DFT (r2SCAN) gives Ba2AcNpN4 [#10] a Np spin moment magnitude (with SOC) of 1.55 μ_B and a net μ_spin (SOC) of 1.61 μB per formula unit.
r2SCAN+U+rVV10 gives Na2PbNiCl6 [R3] a Ni spin moment magnitude (with SOC) of 1.69 μ_B.
DFT (r2SCAN) predicts that Ta2VC3 [#12] has a V spin moment magnitude (with SOC) of 0.83 μ_B.
r2SCAN+U gives Co2PaOsO8 [#65] a Co spin moment magnitude (with SOC) of 2.52 μ_B and an Os spin moment magnitude (with SOC) of 0.32 μ_B.